{"compound": "Ta3NbC4", "space_group": "Pm-3m, cubic", "system": "spin-orbit: if heavy", "method": "the bands' velocities (r2SCAN, with PBEsol's spin-orbit correction)", "plasma energy in r2SCAN, with any correction for spin-orbit coupling [eV]": 8.01}
{"compound": "Y2Rh2Sn", "space_group": "C2/c", "method": "the bands' velocities (r2SCAN, with PBEsol's spin-orbit correction)", "plasma energy in r2SCAN, with any correction for spin-orbit coupling [eV]": 2.86}
{"compound": "rock-salt protactinium carbide", "method": "the bands' velocities (r2SCAN, with PBEsol's spin-orbit correction)", "plasma energy in r2SCAN, with any correction for spin-orbit coupling [eV]": 5.43}